Computed values

1. Ba3Fe3O6(AsO4) (P2_13): r2SCAN+U magnetisation with spins free to turn 0.00 T, lead of the lowest order, collinear or not, over parallel spins 201 meV per magnetic atom
2. Mn3AlO6 (Ia-3): r2SCAN+U magnetisation with spins free to turn 0.00 T, net moment per magnetic atom with spins free to turn 0.00 μB